crystal & space group & functional & result \\
\hline
HgZnSeTe & P3m1 & PBEsol0 & volume of the conventional unit cell 224.2 Å³; number of atoms in the cell 8 \\
WIr$_5$Al$_4$ & No. 123 & r²SCAN & cell volume V 136.7 Å³; number of formula units Z 1 \\
Mn2FeNiGe2 & P21/m & r²SCAN & unit-cell volume 160.1 Å³; number of atoms in the cell 12; volume per atom 13.34 Å³ \\
bct Sn & No. 139 & GGA-PBEsol & cell volume 52.76 Å³; number of atoms in the cell 2; volume per atom 26.38 Å³ \\
KSr₂USe₅ (potassium strontium uranium selenide) & Immm, #71 & r2SCAN+rVV10 & unit cell volume (18 atoms) 595.6 Å³ \\
Ag$_2$HgSiTe$_4$ & No. 121 & r²SCAN & cell volume V 505.1 Å³; number of formula units Z 2 \\
Bi$_2$O$_2$Se & No. 139 & GGA-PBEsol & unit cell volume 182.4 Å³; number of formula units Z 2 \\
alpha-cristobalite GeO2 & P41212 & rev-vdW-DF2 & cell volume V 172.7 Å³; number of formula units Z 4; volume per atom 14.39 Å³ \\
BaTaNO$_2$ & No. 123 & r²SCAN & cell volume 69.19 Å³; number of atoms in the cell 5 \\
Cr$_2$InAs$_3$ & No. 18 & r2SCAN+rVV10 & unit cell volume (Z = 8) 973.0 Å³; volume per atom 20.27 Å³ \\
KNaInHg & P4/nmm & r²SCAN & unit cell volume 247.9 Å³; number of formula units Z 2 \\
Sc$_2$TaNbGe$_2$ & No. 115 & MACE-MPA-0 (machine-learned potential) & unit-cell volume 114.2 Å³; number of atoms in the cell 6; volume per atom 19.03 Å³ \\